Calculated properties

HSE run on MgZn7Se8 (space group F-43m), Ta on Mg's site (remark: further charges may be stable) finished: zero-phonon line for electron capture in charge state +2 = 1.53 eV, relaxation energy for electron capture in charge state +2 = 0.26 eV, ⟨ħω⟩ (e⁻ capture, initial q = +2) = 26 meV, lower bound on the Huang–Rhys factor S for electron capture in charge state +2 = 10.0, classical electron capture barrier for charge state +2 = 1.57 eV, Eem (radiative e⁻ capture, initial charge +2) = 1.28 eV
r2SCAN with HSE06 band edges run on perovskite TmLaO3, Tm_La defect (remark: further charges may be stable) finished: ZPL energy for hole capture by the -2 charge state = 5.51 eV, relaxation energy for hole capture in charge state -2 = 0.74 eV, avg. phonon energy (h⁺ capture at q = -2) = 49 meV, Huang–Rhys factor (lower bound) for hole capture in the -2 charge state = 15.1, peak emission energy Eem for hole capture at charge -2 (if radiative) = 4.77 eV
r2SCAN with HSE06 band edges run on strontium gallium tantalate (space group #87), La_Sr defect (remark: further charges may be stable) finished: ZPL energy for hole capture by the 0 charge state = 4.87 eV, relaxation energy for hole capture in charge state 0 = 0.97 eV, avg. phonon energy (h⁺ capture at q = 0) = 72 meV, Huang–Rhys factor (lower bound) for hole capture in the 0 charge state = 13.5, classical hole capture barrier (q = 0) = 3.94 eV, peak emission energy Eem for hole capture at charge 0 (if radiative) = 3.90 eV
r2SCAN with HSE06 band edges run on K2TeO3 (space group P-3), K vacancy, site 1b at 0 0 0.5 (remark: further charges may be stable) finished: zero-phonon line for electron capture in charge state 0 = 3.29 eV, relaxation energy for electron capture in charge state 0 = 1.77 eV, ⟨ħω⟩ (e⁻ capture, initial q = 0) = 39 meV, lower bound on the Huang–Rhys factor S for electron capture in charge state 0 = 45.1, classical electron capture barrier for charge state 0 = 0.33 eV, Eem (radiative e⁻ capture, initial charge 0) = 1.52 eV
r2SCAN with HSE06 band edges run on ZnInGaO4 (space group R3m), Na on In's site (remark: further charges may be stable) finished: zero-phonon line for electron capture in charge state -1 = 1.90 eV, relaxation energy for electron capture in charge state -1 = 0.80 eV, ⟨ħω⟩ (e⁻ capture, initial q = -1) = 56 meV, lower bound on the Huang–Rhys factor S for electron capture in charge state -1 = 14.2, classical electron capture barrier for charge state -1 = 0.38 eV, Eem (radiative e⁻ capture, initial charge -1) = 1.10 eV
r2SCAN+rVV10 with HSE06 band edges run on ScSbSe3 (space group P21/m), Zr on Sc's site finished: ZPL energy for hole capture by the 0 charge state = 0.82 eV, relaxation energy for hole capture in charge state 0 = 0.12 eV, peak emission energy Eem for hole capture at charge 0 (if radiative) = 0.70 eV, free-to-bound emission linewidth at 300 K (hole capture in charge state 0) = 0.19 eV
r2SCAN+rVV10 with HSE06 band edges run on CuAu-ordered InAlAs2 (space group P-4m2), interstitial Al (remark: further charges may be stable) finished: zero-phonon line for electron capture in charge state +3 = 0.84 eV, relaxation energy for electron capture in charge state +3 = 0.06 eV, Eem (radiative e⁻ capture, initial charge +3) = 0.78 eV, emission bandwidth at 300 K for electron capture by a center of charge +3 = 0.14 eV
r2SCAN with HSE06 band edges run on PbUO8Se2 (space group #26), Cl_O defect, Wyckoff position 4c at (0.35, 0.35, 0.61) finished: ZPL energy for hole capture by the 0 charge state = 2.54 eV, relaxation energy for hole capture in charge state 0 = 1.46 eV, avg. phonon energy (h⁺ capture at q = 0) = 43 meV, classical hole capture barrier (q = 0) = 0.20 eV, peak emission energy Eem for hole capture at charge 0 (if radiative) = 1.08 eV, free-to-bound emission linewidth at 300 K (hole capture in charge state 0) = 0.71 eV
r2SCAN with HSE06 band edges run on InGaN2 (space group Pmc21), N on Ga's site finished: ZPL energy for hole capture by the 0 charge state = 1.18 eV, relaxation energy for hole capture in charge state 0 = 0.34 eV, avg. phonon energy (h⁺ capture at q = 0) = 77 meV, Huang–Rhys factor (lower bound) for hole capture in the 0 charge state = 4.4, classical hole capture barrier (q = 0) = 0.53 eV, peak emission energy Eem for hole capture at charge 0 (if radiative) = 0.85 eV
r2SCAN with HSE06 band edges run on HZO (space group #4), Al_Hf defect (remark: further charges may be stable) finished: zero-phonon line for electron capture in charge state 0 = 4.61 eV, relaxation energy for electron capture in charge state 0 = 1.25 eV, ⟨ħω⟩ (e⁻ capture, initial q = 0) = 55 meV, lower bound on the Huang–Rhys factor S for electron capture in charge state 0 = 22.7, Eem (radiative e⁻ capture, initial charge 0) = 3.36 eV
r2SCAN with HSE06 band edges run on Lu2Ge2O7 (space group P-1), Ge on Lu's site, site 2i at 0.23 0.45 0.24 finished: ZPL energy for hole capture by the -1 charge state = 2.77 eV, relaxation energy for hole capture in charge state -1 = 1.22 eV, avg. phonon energy (h⁺ capture at q = -1) = 53 meV, Huang–Rhys factor (lower bound) for hole capture in the -1 charge state = 23.0, classical hole capture barrier (q = -1) = 0.49 eV, peak emission energy Eem for hole capture at charge -1 (if radiative) = 1.54 eV
r2SCAN with HSE06 band edges run on MgAs4 (space group P41212), Sn on As's site, site 8b at 0.07 0.68 0.8 finished: zero-phonon line for electron capture in charge state 0 = 1.14 eV, relaxation energy for electron capture in charge state 0 = 0.17 eV, ⟨ħω⟩ (e⁻ capture, initial q = 0) = 22 meV, lower bound on the Huang–Rhys factor S for electron capture in charge state 0 = 7.8, classical electron capture barrier for charge state 0 = 1.35 eV, Eem (radiative e⁻ capture, initial charge 0) = 0.96 eV